| compound | space group | system | method | remark | result |
|---|---|---|---|---|---|
| ordered W<sub>0.75</sub>Mo<sub>0.25</sub>Te<sub>2</sub> | P-6m2, hexagonal | - | r2SCAN + SOC | - | spin-orbit-induced spin splitting in the valence band 22 meV; spin splitting of the conduction band 47 meV |
| USi<sub>3</sub> (uranium trisilicide) | Pm-3m, cubic | +0.5% biaxial strain parallel to (001) | DFT (r2SCAN) | without LO-TO splitting | ω<sub>max</sub>(Γ) 309 cm⁻¹ |
| SrAu<sub>3</sub>Ge<sub>2</sub> (strontium gold germanide) | C2/m, monoclinic | - | DFT (r2SCAN) | - | Sr 4d PDOS at E<sub>F</sub> (states/eV/Sr atom) 0.34; Au 5d PDOS at E<sub>F</sub> (states/eV/Au atom) 0.12; Ge 4s PDOS at E<sub>F</sub> (states/eV/Ge atom) 0.039; Ge 4p PDOS at E<sub>F</sub> (states/eV/Ge atom) 0.56 |
| LaNiRhSb<sub>2</sub> (lanthanum nickel rhodium antimonide) | P4/nmm, tetragonal | - | DFT (r2SCAN) | metallic, and in good metals electrons carry most of the heat | ratio of bulk to shear moduli (K/G) 2.42; longitudinal wave velocity 4.47 km s⁻¹; shear wave velocity 2.31 km s⁻¹; Debye-averaged speed of sound 2.58 km s⁻¹; Debye temp. 279 K; minimum lattice thermal conductivity 0.67 W/(m K) |